Calculated properties

Formula & Symmetry & Theory & Interstitial electron count per f.u. \\
\hline
Ba$_{8}$IrPt$_{2}$ & No. 12 & DFT (r2SCAN) & 0.31 \\
Ba4SbP & P4/mmm & r2SCAN+rVV10 & 0.09 \\
Yb$_{5}$Sn$_{3}$ & No. 140 & DFT (r2SCAN) & 0.02 \\
Sc$_{5}$Pd$_{2}$As & No. 140 & DFT (r2SCAN) & 0.28 \\